Simulation summary

Compound  Symmetry  Functional  Formation energy difference (RPA − DFT) [eV/atom]
YPd2O4  I41/a  derived from r2SCAN and from the RPA on formation and cohesion (on r2SCAN's orbitals)  0.016